| formula | space group | theory | specific heat at constant volume at 298 K [J g⁻¹ K⁻¹] |
|---|---|---|---|
| V₂O₂F₃ | P1̄ | r²SCAN+U | 0.712 |
| K2MoO2S2 | C2/c | r²SCAN+rVV10 | 0.551 |